First-principles data

formula, symmetry, case, functional, remark, result
TaB2–ZnO(0001) interface, -, -, r²SCAN, -, interfacial energy -1.86 J/m2
Ir3Rh, "Cmmm, No. 65", -, r²SCAN, -, ΔHf -0.02 eV/atom
AuNi4Lu, "F-43m, No. 216", in the HfNi4Au lattice, PBEsol, -, lowest zone-centre optic mode frequency (negative when imaginary) 122.8 1/cm
R-3m YOF(0001) on Fdd2 Au2O3(100), -, -, r2SCAN+rVV10, -, interface separation energy 0.38 J/m2; minimum atom–atom distance between film and substrate 2.63 Å; potential step due to the interface dipole -0.02 eV
NdSb, "Fm-3m, No. 225", holes, HSE06, -, Seebeck coefficient S at T = 600 K and doping concentration 1e+18 cm⁻³ -7 μV/K; Seebeck coefficient S at T = 600 K and doping concentration 1e+19 cm⁻³ -6 μV/K; Seebeck coefficient S at T = 600 K and doping concentration 1e+20 cm⁻³ -5 μV/K; Seebeck coefficient S at T = 600 K and doping concentration 1e+21 cm⁻³ 14 μV/K
PbZr16C8Te7, "P-6m2, No. 187", -, r²SCAN, -, theoretical density 7.54 g/cm3; energy above the lowest-energy combination of other phases 25 meV/atom; cohesive energy Ec 6.33 eV/atom; density of states at the Fermi energy 0.24 per eV per atom
L12 Pd3V, -, under biaxial strain of +2.4% in the (111) plane, PBEsol, not the ground state, lowest zone-centre optic mode frequency (negative when imaginary) 116.8 1/cm
SnS/GaSe heterobilayer, -, -, r2SCAN+rVV10 with HSE06 band edges, -, CBM of SnS relative to GaSe 0.414 eV